Computed values

barium strontium ruthenium oxide (Ba₂SrRuO₆) (I4/m), -1.5% equibiaxial strain in (001), other strain components zero
functional: DFT (PBEsol)
remark: not the ground state
density of states N(E) averaged over approximately EF ± 0.2 eV: 0.521 states/eV per atom
spin polarization near EF: 88.14 %
max. atomic spin moment ms: 1.036 Bohr magnetons
elastic strain energy: 5.302 meV/atom
mean in-plane stress (negative in compression): -3.957 GPa